Calculated properties

TiAgB (space group Cmcm); HSE06; unit cell volume (Z = 4) 150.8 Å³
La2BiH3 (space group P-3m1); r2SCAN; unit cell volume 114.0 Å³; number of formula units Z 1
Sn2Si3Ge5 (space group C2); GFN1-xTB (tight binding); unit cell volume 494.2 Å³; number of formula units Z 2; volume per atom 24.71 Å³
CuSc4AlTe8 (space group P-42m); PBEsol; unit cell volume 467.0 Å³; number of atoms in the cell 14; volume per atom 33.36 Å³
WSi2N4 (space group P63/mmc); r2SCANh; unit cell volume (Z = 2) 145.6 Å³
Be2B4C5 (space group I-4m2); r2SCAN; unit cell volume (Z = 2) 147.8 Å³
SnSi5N8 (space group Pm); mBEEF; unit cell volume 157.3 Å³; number of formula units Z 1
Ti3Fe2Pd (space group P4/mmm); r2SCAN+rVV10; unit cell volume (6 atoms) 81.16 Å³; volume per atom 13.53 Å³
AgCu5 (space group Pmmm); BEEF-vdW; unit cell volume (6 atoms) 80.48 Å³; volume per atom 13.41 Å³
La3Sc2AlO9 (space group P-1); r2SCAN; unit cell volume 374.4 Å³; number of formula units Z 2
Sr2MgWO6 (strontium magnesium tungstate) (space group P4/mbm); PBE (remark: doubtful); unit cell volume 263.1 Å³; number of formula units Z 2
K2HgSiSSe3 (space group Cm); HSE06; unit cell volume (Z = 2) 460.0 Å³; volume per atom 28.75 Å³